DFT results

According to r²SCAN+rVV10, the tetragonal MnPd(001)/tetragonal PrSF(001) interface has a smallest cross-interface atomic separation of 2.71 Å.
According to r²SCAN+rVV10, Fm-3m Co2FeAl(110) on F-43m TiNiSn(110) has a smallest cross-interface atomic separation of 2.44 Å and an interface dipole barrier of 0.309 eV.
At the r²SCAN+rVV10 level, the cubic YZn(100)/cubic Ge(100) interface shows a smallest cross-interface atomic separation of 2.58 Å and an interface dipole barrier of -1.45 eV.
According to r²SCAN+rVV10, P63/mmc Ti(10-11) on P4/mmm MnGa(001) has a smallest cross-interface atomic separation of 2.73 Å.
According to r²SCAN+rVV10, P63/mmc Mg(0001) on P-3m1 ZrS2(0001) has a smallest cross-interface atomic separation of 2.45 Å and an interface dipole barrier of -1.51 eV.
At the r²SCAN+rVV10 level, the orthorhombic NiB(010)/cubic GeTe(100) interface shows a smallest cross-interface atomic separation of 2.41 Å and an interface dipole barrier of 0.874 eV.
According to r²SCAN+rVV10, the cubic Nb(110)/cubic CdS(110) interface has a smallest cross-interface atomic separation of 2.52 Å and an interface dipole barrier of 0.18 eV.
At the r²SCAN+rVV10 level, Pm-3m ScPt3(110) on Fm-3m Na2O(110) shows a smallest cross-interface atomic separation of 1.99 Å and an interface dipole barrier of 1.97 eV.
According to r²SCAN+rVV10, Fm-3m Pt(100) on P63mc GaN(10-10) has a smallest cross-interface atomic separation of 2.06 Å and an interface dipole barrier of 0.68 eV.
According to r²SCAN+rVV10, the cubic Rh(110)/rhombohedral RbNdSe₂(0001) interface has a smallest cross-interface atomic separation of 3.09 Å and an interface dipole barrier of 2.50 eV.
According to r²SCAN+rVV10, the cubic ScSe(100)/cubic LaN(100) interface has a smallest cross-interface atomic separation of 2.02 Å and an interface dipole barrier of 1.20 eV.
According to r²SCAN+rVV10, the cubic ThGe(100)/tetragonal ZnSnSb₂(100) interface has a smallest cross-interface atomic separation of 2.47 Å and an interface dipole barrier of -0.35 eV.
According to r²SCAN+rVV10, P63/mmc MoSe2(0001) on Cmcm InPO4(001) has a smallest cross-interface atomic separation of 2.77 Å.
According to r²SCAN+rVV10, the cubic Au(111)/trigonal CaI₂(0001) interface has a smallest cross-interface atomic separation of 3.36 Å and an interface dipole barrier of 0.880 eV.
According to r²SCAN+rVV10, P-62m TaN(11-20) on Im-3m Mo(100), fit 3 has a smallest cross-interface atomic separation of 2.01 Å.
At the r²SCAN+rVV10 level, P42/mnm MoO2(100) on R-3c Al2O3(0001) shows a smallest cross-interface atomic separation of 1.87 Å and an interface dipole barrier of 0.181 eV.
According to r²SCAN+rVV10, the cubic CoS₂(100)/cubic BN(100) interface has a smallest cross-interface atomic separation of 1.85 Å and an interface dipole barrier of 0.16 eV.
At the r²SCAN+rVV10 level, the monoclinic CuAl(001)/orthorhombic BiCuS₂(001) interface shows a smallest cross-interface atomic separation of 2.24 Å.
At the r²SCAN+rVV10 level, the cubic Y₂C₃(110)/orthorhombic PbBi₂S₄(001) interface shows a smallest cross-interface atomic separation of 2.64 Å.
At the r²SCAN+rVV10 level, the monoclinic Ir₄Si₅(001)/cubic SiC₂N₄(111) interface shows a smallest cross-interface atomic separation of 1.74 Å.
According to r²SCAN+rVV10, the hexagonal WB₂(0001)/hexagonal MgTe(10-10) interface, coincidence cell 3 has a smallest cross-interface atomic separation of 2.74 Å and an interface dipole barrier of 0.328 eV.
At the r²SCAN+rVV10 level, the trigonal SiO₂(10-10)/rhombohedral InGaZnO₄(11-20) interface shows a smallest cross-interface atomic separation of 1.64 Å.
At the r²SCAN+rVV10 level, the hexagonal Sr(10-11)/hexagonal SrAgP(10-10) interface, coincidence cell 2 shows a smallest cross-interface atomic separation of 3.03 Å and an interface dipole barrier of -0.817 eV.
According to r²SCAN+rVV10, the hexagonal Mg(10-11)/trigonal BaSb₂O₆(11-20) interface, coincidence cell 3 has a smallest cross-interface atomic separation of 1.90 Å and an interface dipole barrier of -0.150 eV.
At the r²SCAN+rVV10 level, the tetragonal V₃S(110)/tetragonal Ba₂ZrO₄(001) interface shows a smallest cross-interface atomic separation of 1.90 Å and an interface dipole barrier of 2.94 eV.
At the r²SCAN+rVV10 level, Pm-3m NiAl(110) on Pmn21 Te2SO7(110) shows a smallest cross-interface atomic separation of 1.80 Å and an interface dipole barrier of -0.922 eV.
According to r²SCAN+rVV10, the tetragonal PbTiO₃(210)/cubic Si(100) interface, coincidence cell 2 has a smallest cross-interface atomic separation of 1.66 Å and an interface dipole barrier of -0.762 eV.
At the r²SCAN+rVV10 level, the cubic CoSi(100)/tetragonal SrTiN₂(001) interface shows a smallest cross-interface atomic separation of 1.77 Å and an interface dipole barrier of 2.62 eV.
According to r²SCAN+rVV10, the tetragonal Y₂Ge₂O₇(001)/tetragonal BaS₃(001) interface has a smallest cross-interface atomic separation of 2.59 Å.
At the r²SCAN+rVV10 level, the orthorhombic Pd₇Se₄(100)/cubic La₂Hf₂O₇(110) interface shows a smallest cross-interface atomic separation of 2.11 Å and an interface dipole barrier of 1.21 eV.
At the r²SCAN+rVV10 level, Fm-3m Ag(100) on Fm-3m RbF(100) shows a smallest cross-interface atomic separation of 2.90 Å and an interface dipole barrier of 1.68 eV.
At the r²SCAN+rVV10 level, the tetragonal MoSi₂(001)/tetragonal NbP(001) interface shows a smallest cross-interface atomic separation of 2.54 Å.